Simulation summary

With hybrid DFT (HSE06), we obtain for Ni-diopside (CaNiSi₂O₆) a unit cell volume (Z = 4) of 440.0 Å³.
With DFT (r2SCAN), we obtain for double perovskite Ba₂EuBiO₆ [C2/m] a volume of the conventional unit cell of 325.4 Å³ and a number of formula units Z of 2.
Calculations on Ac4 Ge3 [I4̄3d] with DFT (r2SCAN) yield a unit cell volume of 941.4 Å³ and a number of atoms in the cell of 28.
Calculations on Cs1 N5 Ta2 Th1 [P4/mmm] with DFT (r2SCAN) yield a unit-cell volume (9 atoms) of 132.6 Å³.
With r²SCAN+rVV10, we obtain for F4 In2 Mg1 [I4/mmm] a cell volume V of 223.7 Å³ and a number of atoms in the cell of 14.
With r²SCAN+D3(BJ)-ATM, we obtain for Cu1 Pd1 Rh1 Zr1 [Pmmm] a cell volume V (Z = 1) of 59.77 Å³.
With r²SCAN0, we obtain for cubic HgF₂ a cell volume V of 167.2 Å³ and a number of formula units Z of 4.
Calculations on CaSn2Te3 [P-3m1] with DFT-PBEsol yield a cell volume of 188.7 Å³ and a number of atoms in the cell of 6.
Calculations on Re1 S2 Se2 W1 [P6̄m2] with rev-vdW-DF2 yield a conventional cell volume of 113.0 Å³ and a number of atoms in the cell of 6.
Calculations on Ba1 Cu6 O8 [Fm3̄m] with DFT (r2SCAN) yield a unit cell volume of 839.4 Å³ and a number of formula units Z of 4.
Calculations on As3 Ga2 In2 P1 [Cm] with GFN1-xTB (tight binding) yield a unit cell volume of 395.8 Å³, a number of formula units Z of 2 and a volume per atom of 24.74 Å³.
Calculations on K3CuZn2As3 [P-62m] with DFT (r2SCAN) yield a cell volume V of 233.0 Å³ and a number of atoms in the cell of 9.
Calculations on Cs1 Li1 Mn2 Sb2 [I4mm] with hybrid DFT (HSE06) yield a unit cell volume of 359.3 Å³, a number of formula units Z of 2 and a volume per atom of 29.94 Å³.
Calculations on In1 O3 Ru1 [P1̄] with DFT (r2SCAN) yield a unit-cell volume (Z = 2) of 118.0 Å³.
With hybrid DFT (HSE06), we obtain for Ba5As2OSe [P4/mmm] a conventional cell volume of 310.4 Å³ and a number of formula units Z of 1.
Calculations on As4 La3 Y1 [Cmmm] with DFT (r2SCAN) yield a volume of the unit cell of 456.3 Å³ and a number of formula units Z of 2.
With HSE06+D3, we obtain for Cd1 Hg2 Te3 [Cc] a unit cell volume of 802.8 Å³, a number of formula units Z of 4 and a volume per atom of 33.45 Å³.
With r²SCAN+rVV10, we obtain for Pt1 Sb1 Ta5 V1 [Pmm2] a unit cell volume (Z = 1) of 137.6 Å³.
Calculations on Sr3CaZn [C2/m] with DFT (r2SCAN) yield a unit cell volume (Z = 4) of 912.6 Å³.
Calculations on Be1 Cd2 Te3 [Cmc2₁] with r²SCAN+rVV10 yield a unit cell volume (24 atoms) of 716.9 Å³.
With DFT (r2SCAN), we obtain for Cr2 Ir5 Ru1 [I4/mmm] (remark: doubtful) a conventional cell volume of 219.8 Å³ and a number of formula units Z of 2.
With r²SCAN+D3(BJ), we obtain for Ga1 N3 Sc1 Y1 [P3m1] a conventional cell volume of 69.78 Å³ and a number of atoms in the cell of 6.
Calculations on Cd1 Hg1 O2 [R3̄m] with r²SCANh yield a unit cell volume (hexagonal axes) of 195.7 Å³ and a number of formula units Z of 3.
Calculations on Ga1 Gd1 Ge1 [P6̄m2] with MACE-MPA-0 (machine-learned potential) yield a conventional cell volume (3 atoms) of 63.60 Å³.
With DFT-PBEsol, we obtain for La2 Sb1 Te1 [R3m] a cell volume (hexagonal axes) of 402.5 Å³ and a number of atoms in the cell of 12.
Calculations on Ca6 Ga1 Zn5 [Cmmm] with DFT (r2SCAN) yield a unit cell volume (24 atoms) of 584.9 Å³.
Calculations on Ca32 N32 Ru1 Ti7 [P1] with r²SCANh yield a unit cell volume (Z = 1) of 1124 Å³.
With DFT (r2SCAN), we obtain for Cs4 S5 W1 [P2₁] a volume of the conventional unit cell of 830.6 Å³, a number of formula units Z of 2 and a volume per atom of 41.53 Å³.
Calculations on I6 Sc1 V1 [P3̄1m] with PBE+D3(BJ) yield a unit cell volume (8 atoms) of 284.8 Å³ and a volume per atom of 35.60 Å³.
Calculations on Ta2NbIr [Fm-3m] with rMS-RPBEl yield a unit cell volume (Z = 4) of 264.4 Å³.
Calculations on Cu3Au-type Pt₃In with DFT-PBE yield a volume of the unit cell (Z = 1) of 66.40 Å³.
With r²SCAN+rVV10, we obtain for ZrMoSe4 [P2/m] a conventional cell volume (Z = 1) of 135.4 Å³.